We ran r2SCAN on Ba₂AgTeO₆ (space group I4/m, #87) and found that its unit cell volume is 295.4 Å³, its number of atoms in the cell is 20 and its volume per atom is 14.77 Å³. We ran PBE+D3(BJ) on AlNbBi2Cl2 (space group P2/m) and found that its unit cell volume (Z = 1) is 147.4 Å³.